With the learned potential PET-MAD (on structures that it relaxed and DFT didn't), we obtain for ordered Hf0.75Zr0.25C in Pm-3m (ion: Cu, by: interstitial) an activation energy for interstitial copper hopping from a machine-learning force field of 2.06 eV and an energy barrier for interstitial copper migration in three dimensions from a machine-learned interatomic potential of 2.06 eV.